r²SCAN gives delafossite CuSmO2 an electron mass m* in the basal (ab) plane of 0.62 mₑ and a m_e* along c of 0.73 mₑ. HSE gives orthorhombic AgCuTi4 in Cmmm, #65 a calculated electronic band gap of 0.0 eV. r²SCAN gives tetragonal Al5PtMg in P4/mmm, #123 an ε_2 at 3 eV excluding the intraband (Drude) term of 12 and an ε_2 at 5 eV excluding the intraband (Drude) term of 4.4. HSE gives orthorhombic Li2N2H12B2 in P212121, #19 a calculated monolayer bandgap E_g of 6.72 eV. r²SCAN predicts that orthorhombic ZnAg3Mg2 in Cmmm, #65 has a free-carrier plasma frequency of 7.59 eV, an RMS Fermi velocity of 12.3 ×10⁵ m/s, a ρλ of 10.9 ×10⁻¹⁶ Ω m², a minimum plasma frequency of 7.33 eV, a ħω_p (max) of 8.08 eV and a figure of merit ρλ along the optimal transport axis of 9.74 ×10⁻¹⁶ Ω m². r²SCAN gives HfCoP in Pnma a DOS(E_F) of 0.10 per eV per atom. r²SCAN predicts that orthorhombic GaGd3S6 in Cmc21, #36 has a net spin moment of 0.0 Bohr magnetons per atom. r²SCAN + SOC gives orthorhombic CrMoP in Pnma, #62 a magnetocrystalline anisotropy constant of 1.46 MJ/m³ and a magneto-crystalline anisotropy energy E_MCA of 0.35 meV per magnetic atom. r²SCAN predicts that cubic V4Cu3NaO12 in Im-3, #204 has a CIE 1976 lightness of 61, a CIELAB a* of 3, a CIE b* of 3 and a CIELAB chroma of 4. r²SCAN gives KPbRhO4 in Imma a Rh 4d orbital occupancy per atom of 7.1, a DOS-weighted average of E − E_VBM over occupied Rh 4d states of -2.45 eV, an O 2p orbital occupancy per atom of 4.9 and a DOS-weighted average of E − E_VBM over occupied O 2p states of -3.32 eV. r²SCAN gives PdAu2Ga3 in Pmc21 an electronic density of states N(E_F) with SO coupling of 0.21 per eV per atom. GGA-PBEsol gives Si substituting for Ni in LaNiO3 in R-3c (1 in 8) a DOS near E_F (about ±0.4 eV) of 0.320 states/eV per atom, a net spin magnetisation per cell of 1.937 μB and a max. atomic spin moment m_s of 0.601 μB. r²SCAN predicts that MgZnS2 in P3m1 (at 4 GPa) has a lattice constant a of 3.837 Å, a c lattice constant of 6.272 Å, a calculated density of 3.193 g/cm³, a ⟨d_NN⟩ of 2.325 Å, a minimum first-shell distance around Zn of 2.300 Å and a distance from Zn to its farthest first-shell neighbor of 2.333 Å. r²SCAN predicts that monoclinic BiAgTl2F6 in C2/m, #12 has a mean net atomic charge of Tl from Bader analysis of 0.88 e, a mean net atomic charge of Ag from Bader analysis of 0.80 e, a mean net atomic charge of Bi from Bader analysis of 2.20 e and a mean net atomic charge of F from Bader analysis of -0.79 e. r²SCAN + SOC gives trigonal MgBi2Ba3O9 in P-3m1, #164 (remark: The undoped crystal's own electrons and holes change the coefficient by 10 μV/K or more up to 10²¹ per cm³ at 300 K, up to 10²¹ at 600 K and up to 10²¹ at 900 K, and the second set's often at heavier doping and lower temperature too. Those values, of which some even have their sign reversed, hang on the overlap, and on giving electrons and holes the same relaxation time. r2SCAN can close a real gap. HSE06 gives these bands a gap of 0.74 eV) an undoped electrical conductivity over relaxation time at 300 K of 2.8 ×10¹⁸ per Ω m s, an undoped electrical conductivity over relaxation time at 600 K of 5.9 ×10¹⁸ per Ω m s and an undoped electrical conductivity over relaxation time at 900 K of 9.5 ×10¹⁸ per Ω m s. r²SCAN gives orthorhombic Pt4B in Ccce, #68 an ε_2 at 3 eV excluding the intraband (Drude) term of 9.8 and an ε_2 at 5 eV excluding the intraband (Drude) term of 7.7. r²SCAN predicts that Gd2Ge2O7 in P41212 has a √⟨u²⟩ per Cartesian component for Gd at 0 K of 0.031 Å, a √⟨u²⟩ per Cartesian component for Ge at 0 K of 0.035 Å and a √⟨u²⟩ per Cartesian component for O at 0 K of 0.059 Å. r²SCAN predicts that Pr6Fe13Hg in I4/mcm has a magnetic moment at the mercury sites with 4f moments omitted of 0.10 μB. r²SCAN predicts that orthorhombic Sr2AsO4Br in Pbcm, #57 has an As 4s orbital occupancy per atom of 0.5, a DOS-weighted average of E − E_VBM over occupied As 4s states of -7.97 eV, an As 4p orbital occupancy per atom of 1.2, a DOS-weighted average of E − E_VBM over occupied As 4p states of -4.54 eV, an O 2p orbital occupancy per atom of 5.1 and a DOS-weighted average of E − E_VBM over occupied O 2p states of -2.23 eV. r²SCAN+rVV10 predicts that amorphous C43Si31H26 at 2.373 g/cm³ (remark: a learned potential made the glass) has an average Born effective charge of C of -1.80 e, an average Born effective charge of H of -0.05 e and an average Born effective charge of Si of 2.51 e. r²SCAN shifted to the HSE06 gap predicts that cubic Cr4InNaS8 in F-43m, #216 has a RI (long-wavelength limit) of 2.73, an electronic dielectric constant of 7.45, a RI at 589 nm of 3.28, a direct absorption onset at α = 1 μm⁻¹ of 2.10 eV, a calculated offset of the absorption onset above the band gap of 0.36 eV and a direct absorption onset at α = 10 μm⁻¹ of 2.38 eV. r²SCAN predicts that Ti3Al in Pm-3n has a Ti 3d orbital occupancy per atom of 2.9, a centroid of the occupied Ti 3d PDOS (E_F = 0) of -1.24 eV, an Al 3p orbital occupancy per atom of 2.7 and a centroid of the occupied Al 3p PDOS (E_F = 0) of -2.30 eV. a photovoltaic cell's simulation (drift-diffusion, with HSE06's gap and AMSET on r²SCAN's bands) gives rhombohedral LaSiTe3 in R-3, #148 (light: lamp, lifetime: 1, gap: HSE06, bands: semilocal) a photovoltaic efficiency η under lamplight of 16.5 %, an open-circuit voltage (V_OC) under the lamp of 0.54 V, a short-circuit photocurrent normalised to incident optical power from the lamp of 426 mA/W and a PV cell fill factor in lamplight of 71 %. r²SCAN gives rhombohedral Pd2Ni3 in R-3m, #166 an incompressibility of 187 GPa. r²SCAN+rVV10 predicts that orthorhombic Cs2NbO2F5 (100) in Fmm2, #42 has a specific surface energy of 0.1 J/m2. r²SCAN+rVV10 predicts that tetragonal PtBa4Sb2 (100) in I-42d, #122 (remark: may be polar) has a specific surface energy of 0.7 J/m2. B1WC gives cubic Al2RuTi in F-43m, #216 (under an applied pressure of 8 GPa) (remark: without LO-TO splitting) a highest phonon wavenumber at q = 0 (without LO–TO splitting) of 414 cm^-1. r²SCAN with HSE06 band edges gives Cl on O's site in SrB2O4 in Pbcn (site 8d at 0.09 0.24 0.59, in the growth that favours it most) a midgap formation energy of 2.73 eV. r²SCAN shifted to the HSE06 gap + SOC predicts that monoclinic AlBiSe in P21/m, #11 has a n (λ = 589 nm, E at 47° to a) of 3.34, a RI at 589 nm (along b) of 3.80 and a refractive index at 31° from [001] at a wavelength of 589 nm of 3.76. r²SCAN predicts that Bi6Ti3MoO18 in P1 has a Pugh's ratio B/G of 1.46, a longitudinal sound velocity of 4.13 km s⁻¹, a shear-wave speed c_s of 2.47 km s⁻¹, a v_m of 2.74 km s⁻¹, a θ_D of 345 K and a minimal lattice thermal conductivity (k_min) of 0.91 W/(m·K). r²SCAN gives tetragonal Mg4Sc5La in P4/mmm, #123 a mean net atomic charge of La from Bader analysis of 0.02 e, a mean net atomic charge of Sc from Bader analysis of 0.73 e and a mean net atomic charge of Mg from Bader analysis of -0.89 e. TM gives Sr2AgSbO6 in I4/m a hole effective mass m_h* harmonically averaged over directions of 1.045 mₑ.